Simulation summary

D024 Pd3Ti, 300 K | DFT-r2SCAN | median mean free path Λ of thermal energy carriers: 12 nm | median group velocity of heat-carrying phonons: 2.4 km s⁻¹ | median lifetime of the phonons responsible for heat conduction: 4.8 ps
K3SnSe3 in P21/c | r²SCAN+rVV10 | convex hull distance ΔE_hull: 0.0 meV atom⁻¹ | atomization energy per atom: 3.23 eV per atom | ρ: 3.42 g/cm3 | E_form (SOC): -1.179 eV per atom [experiment: K3SnSe3 (monoclinic): density 3.395 g/cm³ (203 K, X-ray density)]
rhombohedral HfPd3(0001) surface in No. 166, film 18.3 angstroms in thickness | TM (remark: doubtful: it includes the strain energy of another functional's geometry) | surface energy per unit area: 1.99 J/m2
tetragonal AlO6TaTi in No. 102 | DFT-r2SCAN | volume: 10.3 Å³/atom
tetragonal Cu2SbTi in No. 123 | r²SCAN+D3(BJ) | electronic DOS in a window of about ±0.4 eV centered on the Fermi energy: 0.442 states/eV per atom
orthorhombic perovskite NbO3Sr | DFT-r2SCAN | orbital-resolved DOS at EF for Sr 4d (eV⁻¹ per Sr atom): 0.046 | orbital-resolved DOS at EF for Nb 4d (eV⁻¹ per Nb atom): 1.05 | orbital-resolved DOS at EF for O 2p (eV⁻¹ per O atom): 0.058
tetragonal AlAu4Ti3 in No. 139 | DFT-r2SCAN | calculated band gap: 0.00 eV
tetragonal CaCs2I4(100) surface in No. 139, film 15.1 angstroms in thickness | HISS | E_vac − E_VBM: 6.40 eV
trigonal HfS6Se4Sn4 in No. 156, (0001) plane strained biaxially by +0.75% | SOGGA | calculated band gap: 0.29 eV
Sr4SnTe5 in I4/mmm | r²SCAN+rVV10 (remark: has imaginary modes; without LO-TO splitting) | top zone-centre optical mode: 144 1/cm
orthorhombic AsBF10Sr in No. 62 | DFT-r2SCAN | convex hull distance ΔE_hull: 0.0 meV atom⁻¹ | atomization energy per atom: 4.58 eV per atom | ρ: 3.40 g/cm3
tetragonal CoSi3Ta8 in No. 89 | DFT-r2SCAN (remark: the magnetic order is undecided) | largest local moment: 0.58 μ_B | spontaneous magnetization: 0.00 T | unsigned degree of spin polarisation at EF: 0.00 % | lowest energy among non-FM spin configurations, referenced to FM: -3 meV per magnetic atom
monoclinic S2Sb in No. 12, (001) plane strained biaxially by -0.5% | HSE06+D3(BJ) | lowest ω_opt(Γ) (< 0 if imaginary): 48.02 1/cm
tetragonal Al4CuNiRh6 in No. 139, (001) plane strained biaxially by +1.2% | DFT-PBEsol | calculated band gap: 0.00 eV
La2Ni3CuAs4 in P-4m2 | DFT-r2SCAN | volume: 17.3 Å³/atom
cubic Ga2O7Pt2 in No. 227 | DFT-r2SCAN (remark: has imaginary modes) | largest imaginary phonon frequency: -55 1/cm | largest phonon frequency in the Brillouin zone: 824 1/cm
orthorhombic Al6Cu2Pt in No. 71 | DFT-r2SCAN | imaginary part of the interband dielectric function at 0.5 eV: 75 | imaginary part of the interband dielectric function at 0.75 eV: 33 | imaginary part of the interband dielectric function at 1 eV: 14 | imaginary part of the interband dielectric function at 1.25 eV: 7.8 | imaginary part of the interband dielectric function at 1.5 eV: 5.0 | imaginary part of the interband dielectric function at 2 eV: 3.2
orthorhombic MgOZr3 in No. 63 | DFT-r2SCAN | maximum ρλ over the transport axes: 51.6 ×10⁻¹⁶ Ω m²
tetragonal ordered AgI0.75Br0.25 in No. 121 | r²SCAN+rVV10 | mass-specific isochoric heat capacity at 298 K: 0.220 J/(g K)
orthorhombic Ba3O8Sn2Sr in No. 38 | DFT-r2SCAN | mixing energy relative to Ba2SnO4 and Sr2SnO4 in the I4/mmm structure: 8.256 meV atom⁻¹
monoclinic Cl6Fe2Na in No. 5 | r²SCAN+U+rVV10 | c-axis hole effective mass: 10 m₀
tetragonal BCuHg2S4 in No. 82, antisite Hg on the Cu sublattice | DFT-HSE06 (remark: further charges may be stable) | E(0/+) - E_VBM: 1.25 eV | E_CBM - E(0/+): 0.00 eV
La3PtGa10 in Pmmm | DFT-r2SCAN | lanthanum 5d occupation number per atom: 2.1 | normalized first moment of the occupied La 5d projected density of states about EF: -2.23 eV | lanthanum 4f occupation number per atom: 0.1 | normalized first moment of the occupied La 4f projected density of states about EF: -1.57 eV | platinum 5d occupation number per atom: 8.9 | normalized first moment of the occupied Pt 5d projected density of states about EF: -4.24 eV
Ga5Lu3O12 garnet, native Lu interstitial | r²SCAN with HSE06 band edges | E(0/+) - E_VBM: 5.18 eV | E_CBM - E(0/+): 0.02 eV